DFT results

We ran r²SCAN on Li3O4RbSi (P2) and found that its density is 2.47 g cm⁻³, its energy relative to competing phases is 106 meV/atom and its E_coh is 4.76 eV per atom. We ran PBEsol on BaCd3F8 (Pm-3m) and found that its static relative permittivity is 9.3. When Ga3InS2Se2 (P3m1) (P = 1.5 GPa) is calculated with LDA, the computed energy band gap is 0.80 eV. We ran r²SCAN+U on tetragonal spinel cadmium manganite and found that its mean atomic volume is 12.0 Å^3/atom. When rock-salt silver monobromide is calculated with r²SCAN+rVV10, the computed energy band gap is 1.24 eV. In experiments on AgBr (Fm-3m), the band gap is 2.8 eV (probably optical gap). When O3RhSc (R3c) is calculated with r²SCAN+rVV10, the formation enthalpy is -2.41 eV per atom. We ran r²SCAN on AlIr3Zr2 (R-3m) and found that its net magnetization is 0.00 μ_B/atom. We ran PBEsol on Hg2SSe (P3m1) and found that its elastic tensor component C44 is 12.16 GPa, its Poisson's ratio (Hill) is 0.377, its polycrystalline longitudinal sound velocity is 3.083 km s⁻¹, its polycrystalline transverse sound velocity is 1.368 km s⁻¹ and its θ_D^el is 152.7 K.